formula, symmetry, method, result
C₁₀H₁₆I₂N₂O₂, "P2₁/c, monoclinic", r2SCAN+rVV10, cell volume V 675.8 Å³; number of formula units Z 2
KZnHgAlS₄, "C2, monoclinic", PET-MAD-S 1.6 (machine-learned potential), cell volume (Z = 2) 380.9 Å³
Hf₆BC₅, "C2/m, monoclinic", r²SCAN, volume of the conventional unit cell (24 atoms) 304.8 Å³
tiemannite (mercury selenide), -, r²SCAN, volume of the conventional unit cell 237.5 Å³; number of formula units Z 4